{"compound": "tetragonal NaBaAg₂Te₄", "space_group": "I4mm", "method": "r²SCAN+rVV10", "energy above hull [meV/atom]": 11, "cohesive energy [eV/atom]": 3.26, "states at Fermi level [per eV per atom]": 0.21, "unenhanced Sommerfeld coefficient [mJ/(mol K²)]": 4.00, "density [g/cm³]": 6.34, "formation energy with spin-orbit coupling [eV/atom]": -0.792}
{"compound": "rhombohedral KZnBe₂F₈", "space_group": "R3̄", "method": "r2SCAN", "energy above hull [meV/atom]": 62, "cohesive energy [eV/atom]": 4.30, "states at Fermi level [per eV per atom]": 0.38, "unenhanced Sommerfeld coefficient [mJ/(mol K²)]": 10.6, "density [g/cm³]": 3.17}
{"compound": "orthorhombic MnFeCoGa", "space_group": "Pmmm", "method": "r2SCAN", "energy above hull [meV/atom]": 57, "cohesive energy [eV/atom]": 4.04, "states at Fermi level [per eV per atom]": 0.49, "unenhanced Sommerfeld coefficient [mJ/(mol K²)]": 4.64, "density [g/cm³]": 8.01}
{"compound": "CaMg2Ni", "space_group": "Cmcm", "method": "r2SCAN", "energy above hull [meV/atom]": 43, "cohesive energy [eV/atom]": 2.64, "states at Fermi level [per eV per atom]": 0.64, "unenhanced Sommerfeld coefficient [mJ/(mol K²)]": 6.04, "density [g/cm³]": 2.80}